Computed values

Compound  Space group  Case  Theory  Remark  Result
CaSn2F6  P-1  holes  HSE06+SOC  -  900 K Seebeck coefficient when doped to 1e+18 carriers per cubic centimeter 747 uV/K; 900 K Seebeck coefficient when doped to 1e+19 carriers per cubic centimeter 549 uV/K; 900 K Seebeck coefficient when doped to 1e+20 carriers per cubic centimeter 350 uV/K; 900 K Seebeck coefficient when doped to 1e+21 carriers per cubic centimeter 149 uV/K
bismuth sesquioxide  P6<sub>3</sub>mc, hexagonal  free holes  HSE06+SOC  -  900 K Seebeck coefficient when doped to 1e+18 carriers per cubic centimeter 741 uV/K; 900 K Seebeck coefficient when doped to 1e+19 carriers per cubic centimeter 542 uV/K; 900 K Seebeck coefficient when doped to 1e+20 carriers per cubic centimeter 344 uV/K; 900 K Seebeck coefficient when doped to 1e+21 carriers per cubic centimeter 143 uV/K
SrLa<sub>4</sub>Al<sub>4</sub>TiO<sub>15</sub>  Cmmm, orthorhombic  electron transport  r2SCAN+SOC  -  900 K Seebeck coefficient when doped to 1e+18 carriers per cubic centimeter -774 uV/K; 900 K Seebeck coefficient when doped to 1e+19 carriers per cubic centimeter -575 uV/K; 900 K Seebeck coefficient when doped to 1e+20 carriers per cubic centimeter -377 uV/K; 900 K Seebeck coefficient when doped to 1e+21 carriers per cubic centimeter -178 uV/K
NaSr<sub>2</sub>IO<sub>6</sub>  P2<sub>1</sub>/c, monoclinic  electron transport  r2SCAN+SOC  -  900 K Seebeck coefficient when doped to 1e+18 carriers per cubic centimeter -582 uV/K; 900 K Seebeck coefficient when doped to 1e+19 carriers per cubic centimeter -384 uV/K; 900 K Seebeck coefficient when doped to 1e+20 carriers per cubic centimeter -197 uV/K; 900 K Seebeck coefficient when doped to 1e+21 carriers per cubic centimeter -60 uV/K
Ba<sub>4</sub>Hf<sub>3</sub>S<sub>10</sub>  I4/mmm, tetragonal  electron transport  HSE06+SOC  -  900 K Seebeck coefficient when doped to 1e+18 carriers per cubic centimeter -543 uV/K; 900 K Seebeck coefficient when doped to 1e+19 carriers per cubic centimeter -345 uV/K; 900 K Seebeck coefficient when doped to 1e+20 carriers per cubic centimeter -157 uV/K
BaCaMgBi<sub>2</sub>  Cmc2<sub>1</sub>, orthorhombic  free holes  r2SCAN+SOC  The undoped crystal's own electrons and holes change the coefficient by 10 μV/K or more up to 10¹⁸ per cm³ at 300 K, up to 10¹⁹ at 600 K and up to 10²⁰ at 900 K, and the second set's often at heavier doping and lower temperature too. Those values, of which some even have their sign reversed, hang on the gap, and on giving electrons and holes the same relaxation time. r2SCAN usually makes a gap too narrow. HSE06 gives these bands a gap of 0.11 eV  900 K Seebeck coefficient when doped to 1e+19 carriers per cubic centimeter 43 uV/K; 900 K Seebeck coefficient when doped to 1e+20 carriers per cubic centimeter 129 uV/K
SrSbF<sub>5</sub>  Pbcm, orthorhombic  electron transport  HSE06+SOC  -  900 K Seebeck coefficient when doped to 1e+18 carriers per cubic centimeter -682 uV/K; 900 K Seebeck coefficient when doped to 1e+19 carriers per cubic centimeter -484 uV/K; 900 K Seebeck coefficient when doped to 1e+20 carriers per cubic centimeter -291 uV/K; 900 K Seebeck coefficient when doped to 1e+21 carriers per cubic centimeter -115 uV/K
Mg<sub>2</sub>AuGaSe<sub>4</sub>  I-42m, tetragonal  electron transport  HSE06+SOC  -  900 K Seebeck coefficient when doped to 1e+18 carriers per cubic centimeter -402 uV/K; 900 K Seebeck coefficient when doped to 1e+19 carriers per cubic centimeter -213 uV/K; 900 K Seebeck coefficient when doped to 1e+20 carriers per cubic centimeter -75 uV/K